Computed values

ferroelectric sodium nitrite / MACE-MPA-0+D3(BJ) (machine-learned potential) / volume of the conventional unit cell (8 atoms) 106.6 Å³ / volume per atom 13.33 Å³
VTa3N4O4 [Cm] / PET-OMat-S (machine-learned potential) / volume of the unit cell (24 atoms) 317.7 Å³
Ni2Au3CuSn6 [P-31m] / PBEsol / unit cell volume 234.2 Å³ / number of formula units Z 1
rock-salt aluminum nitride / LDA / unit cell volume 64.18 Å³ / number of atoms in the cell 8
Ga2Rh3V [P4/mmm] / PBEsol / cell volume V (Z = 1) 80.06 Å³
Cu4PtTa [F-43m] / HISS / cell volume V 307.0 Å³ / number of formula units Z 4
AuPd2 [Fm-3m] / rSCAN / unit cell volume (Z = 4) 229.2 Å³
Y2OS2 [Cmc21] / rVV10 / volume of the conventional unit cell 397.8 Å³ / number of atoms in the cell 20
NiLi5O4 [C2/m] / r2SCAN / volume of the conventional unit cell 319.2 Å³ / number of atoms in the cell 40
Sr4Al6WO16 [I-4] / r2SCAN / cell volume 852.7 Å³ / number of atoms in the cell 54
Cd2SeTe [P4/mmm] / MACE-MPA-0 (machine-learned potential) / unit cell volume 105.7 Å³ / number of formula units Z 1 / volume per atom 26.42 Å³
AlTaTi2 [P4/mmm] / PBEsol / unit cell volume (4 atoms) 65.87 Å³
GaNi3Pr2 [R-3m] / PBEsol / volume of the unit cell (hexagonal axes) 303.5 Å³ / number of formula units Z 3
MnIr2Al4 [R-3m] / r2SCAN / unit cell volume (hexagonal axes) 312.5 Å³ / number of atoms in the cell 21
YGeF7 [P21] / r2SCAN / cell volume V 239.6 Å³ / number of atoms in the cell 18
CaMg2I6 [C2/m] / rVV10 / cell volume (Z = 2) 660.2 Å³